compound  symmetry  theory  result
Cu<sub>2</sub>Pd<sub>5</sub>Ti  I4/mmm, no. 139  r²SCAN  ε<sub>2</sub>^inter(3 eV) 14; ε<sub>2</sub>^inter(5 eV) 5.4
CaPtGe2  Cmcm  r²SCAN  ε<sub>2</sub>^inter(3 eV) 11; ε<sub>2</sub>^inter(5 eV) 8.4
Sc5Mg2Ni2Au  P4/mbm  r²SCAN  ε<sub>2</sub>^inter(0.5 eV) 78; ε<sub>2</sub>^inter(0.75 eV) 61; ε<sub>2</sub>^inter(1 eV) 37; ε<sub>2</sub>^inter(1.25 eV) 23; ε<sub>2</sub>^inter(1.5 eV) 19; ε<sub>2</sub>^inter(2 eV) 13
CFe<sub>6</sub>N  R-3, no. 148  r²SCAN  ε<sub>2</sub>^inter(0.5 eV) 59; ε<sub>2</sub>^inter(0.75 eV) 42; ε<sub>2</sub>^inter(1 eV) 35; ε<sub>2</sub>^inter(1.25 eV) 28; ε<sub>2</sub>^inter(1.5 eV) 25; ε<sub>2</sub>^inter(2 eV) 24
AgGa<sub>4</sub>La<sub>5</sub>  P4/mmm, no. 123  r²SCAN  ε<sub>2</sub>^inter(0.5 eV) 36; ε<sub>2</sub>^inter(0.75 eV) 43; ε<sub>2</sub>^inter(1 eV) 49; ε<sub>2</sub>^inter(1.25 eV) 49; ε<sub>2</sub>^inter(1.5 eV) 34; ε<sub>2</sub>^inter(2 eV) 22
TaNiB  Cmcm  r²SCAN  ε<sub>2</sub>^inter(3 eV) 19; ε<sub>2</sub>^inter(5 eV) 11
BaGa<sub>2</sub>Sn  Pnma, no. 62  r²SCAN  ε<sub>2</sub>^inter(3 eV) 17; ε<sub>2</sub>^inter(5 eV) 5.7
Ba<sub>3</sub>Ge<sub>4</sub>Zn<sub>2</sub>  C2/m, no. 12  r²SCAN  ε<sub>2</sub>^inter(3 eV) 12; ε<sub>2</sub>^inter(5 eV) 7.4
CuRu<sub>4</sub>V<sub>3</sub>  R-3m, no. 166  r²SCAN  ε<sub>2</sub>^inter(0.5 eV) 39; ε<sub>2</sub>^inter(0.75 eV) 59; ε<sub>2</sub>^inter(1 eV) 59; ε<sub>2</sub>^inter(1.25 eV) 66; ε<sub>2</sub>^inter(1.5 eV) 60; ε<sub>2</sub>^inter(2 eV) 47
Pd<sub>6</sub>SbSr<sub>2</sub>  C2/m, no. 12  r²SCAN  ε<sub>2</sub>^inter(3 eV) 9.5; ε<sub>2</sub>^inter(5 eV) 5.3
CuGa<sub>4</sub>Ir<sub>3</sub>Y<sub>2</sub>  P-4m2, no. 115  r²SCAN  ε<sub>2</sub>^inter(0.5 eV) 86; ε<sub>2</sub>^inter(0.75 eV) 58; ε<sub>2</sub>^inter(1 eV) 34; ε<sub>2</sub>^inter(1.25 eV) 25; ε<sub>2</sub>^inter(1.5 eV) 25; ε<sub>2</sub>^inter(2 eV) 14
AmKS<sub>2</sub>  R-3m, no. 166  r2SCAN+rVV10  ε<sub>2</sub>^inter(0.5 eV) 2.3; ε<sub>2</sub>^inter(0.75 eV) 4.2; ε<sub>2</sub>^inter(1 eV) 0.83; ε<sub>2</sub>^inter(1.25 eV) 0.65; ε<sub>2</sub>^inter(1.5 eV) 0.15; ε<sub>2</sub>^inter(2 eV) 1.4
FePt<sub>4</sub>  I4/m, no. 87  r²SCAN  ε<sub>2</sub>^inter(0.5 eV) 89; ε<sub>2</sub>^inter(0.75 eV) 59; ε<sub>2</sub>^inter(1 eV) 55; ε<sub>2</sub>^inter(1.25 eV) 62; ε<sub>2</sub>^inter(1.5 eV) 52; ε<sub>2</sub>^inter(2 eV) 33
Pd<sub>6</sub>YZn<sub>6</sub>  Immm, no. 71  r²SCAN  ε<sub>2</sub>^inter(3 eV) 11; ε<sub>2</sub>^inter(5 eV) 4.9
AlBaGa<sub>4</sub>Mg<sub>2</sub>  R-3m, no. 166  r²SCAN  ε<sub>2</sub>^inter(0.5 eV) 106; ε<sub>2</sub>^inter(0.75 eV) 100; ε<sub>2</sub>^inter(1 eV) 54; ε<sub>2</sub>^inter(1.25 eV) 31; ε<sub>2</sub>^inter(1.5 eV) 31; ε<sub>2</sub>^inter(2 eV) 23
Rh<sub>5</sub>Y<sub>6</sub>Zn  Immm, no. 71  r²SCAN  ε<sub>2</sub>^inter(0.5 eV) 81; ε<sub>2</sub>^inter(0.75 eV) 47; ε<sub>2</sub>^inter(1 eV) 29; ε<sub>2</sub>^inter(1.25 eV) 21; ε<sub>2</sub>^inter(1.5 eV) 14; ε<sub>2</sub>^inter(2 eV) 8.3
MnMoSc<sub>2</sub>  P4mm, no. 99  r²SCAN  ε<sub>2</sub>^inter(0.5 eV) 51; ε<sub>2</sub>^inter(0.75 eV) 47; ε<sub>2</sub>^inter(1 eV) 47; ε<sub>2</sub>^inter(1.25 eV) 39; ε<sub>2</sub>^inter(1.5 eV) 30; ε<sub>2</sub>^inter(2 eV) 19
Rh5IrGa6  Immm  r²SCAN  ε<sub>2</sub>^inter(3 eV) 12; ε<sub>2</sub>^inter(5 eV) 5.0
Fe<sub>2</sub>Gd<sub>2</sub>I  P6<sub>3</sub>/mmc, no. 194  r²SCAN  ε<sub>2</sub>^inter(0.5 eV) 10; ε<sub>2</sub>^inter(0.75 eV) 10; ε<sub>2</sub>^inter(1 eV) 10; ε<sub>2</sub>^inter(1.25 eV) 6.7; ε<sub>2</sub>^inter(1.5 eV) 9.3; ε<sub>2</sub>^inter(2 eV) 11
AuPtScY  P4mm, no. 99  r²SCAN  ε<sub>2</sub>^inter(0.5 eV) 41; ε<sub>2</sub>^inter(0.75 eV) 22; ε<sub>2</sub>^inter(1 eV) 12; ε<sub>2</sub>^inter(1.25 eV) 8.7; ε<sub>2</sub>^inter(1.5 eV) 8.4; ε<sub>2</sub>^inter(2 eV) 6.3
BIr<sub>2</sub>  P6<sub>3</sub>/mmc, no. 194  r²SCAN  ε<sub>2</sub>^inter(3 eV) 13; ε<sub>2</sub>^inter(5 eV) 8.1
Al<sub>2</sub>Ni<sub>3</sub>Si  Cmmm, no. 65  r²SCAN  ε<sub>2</sub>^inter(3 eV) 13; ε<sub>2</sub>^inter(5 eV) 12
In<sub>3</sub>Ni<sub>2</sub>Zr<sub>3</sub>  P-62m, no. 189  r²SCAN  ε<sub>2</sub>^inter(3 eV) 16; ε<sub>2</sub>^inter(5 eV) 9.7
As<sub>2</sub>BiSc<sub>6</sub>Se<sub>3</sub>  C2/m, no. 12  r²SCAN  ε<sub>2</sub>^inter(0.5 eV) 42; ε<sub>2</sub>^inter(0.75 eV) 15; ε<sub>2</sub>^inter(1 eV) 6.8; ε<sub>2</sub>^inter(1.25 eV) 6.1; ε<sub>2</sub>^inter(1.5 eV) 6.3; ε<sub>2</sub>^inter(2 eV) 7.1